Calculated properties

hybrid DFT (HSE06) run on C₁₂H₁₄Cl₂O₅S (#2) finished: calculated least direct gap = 3.13 eV, calculated band gap with spin-orbit coupling = 3.12 eV
hybrid DFT (HSE06) run on NaLa₂WO₆ (#14) finished: calculated least direct gap = 1.78 eV
DFT (r2SCAN) run on EuBe2(BO3)2 (Fddd) finished: calculated least direct gap = 1.52 eV
DFT (r2SCAN) run on Zn₄Ta₂O₉ (#60) finished: calculated least direct gap = 3.96 eV, calculated band gap with spin-orbit coupling = 3.81 eV
hybrid DFT (HSE06) run on Mg₂SCl₂ (#164) finished: calculated least direct gap = 5.40 eV, calculated band gap with spin-orbit coupling = 5.10 eV
hybrid DFT (HSE06) run on Na₂B₂S₅ (#62) finished: calculated least direct gap = 3.71 eV, calculated band gap with spin-orbit coupling = 3.71 eV
G0W0@r2SCAN run on palladium(II) iodate (#61), structure relaxed with r2SCAN+rVV10 finished: calculated least direct gap = 2.90 eV
hybrid DFT (HSE06) run on C₅H₆N₃NaO₇ (#11) finished: calculated least direct gap = 3.30 eV, calculated band gap with spin-orbit coupling = 3.28 eV
hybrid DFT (HSE06) run on Lu₄ZrGe₂O₁₂ (#12) finished: calculated least direct gap = 5.98 eV, calculated band gap with spin-orbit coupling = 5.93 eV, density = 8.38 g/cm³, energy above competing phases = 7 meV/atom
hybrid DFT (HSE06) run on Ba₂CeReO₆ (#12) finished: calculated least direct gap = 1.37 eV
hybrid DFT (HSE06) run on Ba₂SrWO₆ (#225) finished: calculated least direct gap = 4.29 eV
hybrid DFT (HSE06) run on Cs₃Fe₂S₄ (#62) finished: calculated least direct gap = 2.75 eV
hybrid DFT (HSE06) run on Ag₂CdSnTe₄ (#121) finished: calculated least direct gap = 0.61 eV, density = 5.83 g/cm³, energy above competing phases = -5 meV/atom
hybrid DFT (HSE06) run on CsAgBr₂ (#63) finished: calculated least direct gap = 3.79 eV, calculated band gap with spin-orbit coupling = 3.29 eV
hybrid DFT (HSE06) run on Na₂FeO₃ (#2) finished: calculated least direct gap = 2.44 eV
hybrid DFT (HSE06) run on MgInIO6 (P-31c) finished: calculated least direct gap = 3.78 eV, calculated band gap with spin-orbit coupling = 3.74 eV, calculated least direct gap with spin-orbit coupling = 3.79 eV